Computed values

r²SCAN predicts that Mg3Pt4Cu (P4/mmm) has an average imaginary part of the interband relative permittivity (800–2500 nm) of 32. r²SCAN predicts that TaBe (Cmcm) has a minimum Be–Be interatomic distance of 2.08 Å and a distance between the nearest tantalum and beryllium atoms of 2.50 Å. r²SCAN+rVV10 gives C39H31NO4S (P1) a ΔE_hull of 208 meV per atom, a cohesive energy Ec of 5.23 eV/atom and a D_calc of 1.37 g/cm^3. r²SCAN+rVV10 gives BiCrS3 (P21/m) an abs(m_spin) on Cr (SOC) of 2.83 Bohr magnetons and a net μ_spin (SOC) of 2.99 μB per formula unit.